First-principles data

Q: What does HISS give for the (110) Cs2InCrI6 surface in No. 225 (12.5 Å thick film) (remark: not the ground state)?
A: The maximum atom-resolved spin moment is 3.475 Bohr magnetons.

Task: estimate the LDA result for MnIr3Al2 in No. 164 (AFM ↑↓↑↓).
Answer: maximum atom-resolved spin moment 3.370 Bohr magnetons and ΔE vs. the calculation with initially parallel spins 50.81 meV per Mn atom

Q: What does r2SCAN give for Sr3PbCu2O6 in No. 1 (C2 configuration) (remark: doubtful)?
A: The maximum atom-resolved spin moment is 0.447 Bohr magnetons.

Task: estimate the PBEsol result for Ba2CrNbO6 in No. 225 (-0.8% strain applied along the [111] axis) (remark: not the ground state).
Answer: maximum atom-resolved spin moment 2.623 Bohr magnetons, magnetocrystalline anisotropy K per atom (K > 0 for an easy axis) 0.002 meV per atom, uniaxial magnetocrystalline anisotropy constant Ku (positive for easy axis) 0.019 MJ/m³, μ_orb of the most magnetic element -0.037 Bohr magnetons, strain energy 0.751 meV per atom and σ_uniaxial (tensile > 0) -2.174 GPa

Q: What does PBEsol give for W3MoCu2Co10 in No. 123 (at p = 7.5 GPa) (remark: doubtful: a reported test of magnetic order or of stability may not show what is said of it)?
A: The maximum atom-resolved spin moment is 0.506 Bohr magnetons.

Task: estimate the TASK result for Mg2Mn2S3Se in No. 8 (+2% strain applied along the [001] axis).
Answer: maximum atom-resolved spin moment 4.511 Bohr magnetons

Task: estimate the HLE16 result for Rb2Mn3Se4 in No. 72 (remark: not the ground state).
Answer: maximum atom-resolved spin moment 4.561 Bohr magnetons

Q: What does ωB97X give for SrMnSeO6 in No. 149 (with the lattice vectors of SrMnSO6)?
A: The maximum atom-resolved spin moment is 2.803 Bohr magnetons.

Q: What does r2SCAN give for Lu2CrAuC in P4/mmm (at 4 GPa) (remark: doubtful: differences from other cells or methods may come from unequal k-meshes, smearings or other settings)?
A: The maximum atom-resolved spin moment is 2.373 Bohr magnetons.

Task: estimate the WC result for MgMnSe2 in No. 115 (at p = 6 GPa).
Answer: maximum atom-resolved spin moment 4.118 Bohr magnetons, magnetocrystalline anisotropy K per atom (K > 0 for an easy axis) 0.039 meV per atom, uniaxial magnetocrystalline anisotropy constant Ku (positive for easy axis) 0.269 MJ/m³ and μ_orb of the most magnetic element 0.015 Bohr magnetons

Q: What does LDA give for β-LiVPO5?
A: The maximum atom-resolved spin moment is 0.939 Bohr magnetons.